Fr$_{3}$AlGe$_{2}$O$_{7}$ (C2/c) | r²SCAN | average Fr Bader charge: 0.88 e | average Al Bader charge: 2.56 e | average Ge Bader charge: 2.43 e | average O Bader charge: -1.44 e